First-principles data

melt-quenched amorphous 53ZnO-34SnO2-13WO3 (mol%)
functional: r2SCAN with HSE06's shift
remark: a learned potential made the glass
calculated optical gap E_opt from Tauc extrapolation: 3.055 eV
refractive index n at λ = 633 nm: 2.045

Ga4C2SSe [I-4]
functional: DFT-PBEsol
average volume per atom: 16.7 Å³/atom